{"compound": "In₈SbP₇", "space_group": "F4̄3m, #216", "method": "derived from HSE06, and from the study of doping limits (r²SCAN, against HSE06's band edges)", "separation of the n-type and p-type Fermi-level pinning energies [eV]": 2.23}
{"compound": "NaLi4Mg4Zn5BeAl5Te20", "space_group": "P1", "method": "derived from HSE06, and from the study of doping limits (r²SCAN, against HSE06's band edges)", "separation of the n-type and p-type Fermi-level pinning energies [eV]": 0.42}